Calculated properties

crystal; symmetry; system; experimental value; theory; γ [mJ/(mol K²)]
hexagonal NbAu₂; P6/mmm; external pressure of 8 GPa; -; PBEsol+DMFT; 2.304
orthorhombic WMo₂CrC₄; Pmm2; -; -; PBEsol+DMFT; 4.880
Ta8CoSi3; P422; -; -; PBEsol+DMFT; 26.64
tetragonal Co₄Cu₅; I4/mmm; -; -; PBEsol+DMFT; 135.27
orthorhombic Ti₆Co₅Ir; Immm; -1% uniaxial strain parallel to [010]; -; PBEsol+DMFT; 54.67
hexagonal YCo₃B₂; P6/mmm; -; Sommerfeld coefficient 13.92 mJ/(mol K²) (specific heat); PBEsol+DMFT; 9.102
cubic ScZrRuIr(110) surface; F4̄3m; 4.5 Å thick layer; -; PBEsol+DMFT; 3.632
tetragonal MgCoFe₂B; P4/mmm; -; -; PBEsol+DMFT; 116.60